Within r2SCAN, Pd3Sn co-doped with Ag (5 of 15 Pd sites) and Sb (2 of 5 Sn sites) (remark: it fails the test of stability) is found to have a relative volume change upon formation from the pure elements of -10.8 %, a ΔH_f of -0.320 eV/atom and an energy with respect to the most stable combination of other phases of 0.077 eV/atom.

CuAl:Pt (4 Pt_Cu per 10 Cu sites) was studied in r2SCAN, where its relative volume change upon formation from the pure elements equals 0.04 %, its ΔH_f equals -0.6166 eV/atom and its energy with respect to the most stable combination of other phases equals 0.0499 eV/atom.

PdSn:Au (6 Au_Pd per 12 Pd sites) was studied in r2SCAN, where its relative volume change upon formation from the pure elements equals -2.34 %, its ΔH_f equals -0.379 eV/atom and its energy with respect to the most stable combination of other phases equals 0.0049 eV/atom.

Within r2SCAN, Pd2Al3:Pb (4 Pb_Al per 12 Al sites) (remark: it fails the test of stability) is found to have a relative volume change upon formation from the pure elements of 0.81 %, a ΔH_f of -0.5273 eV/atom and an energy with respect to the most stable combination of other phases of 0.2195 eV/atom.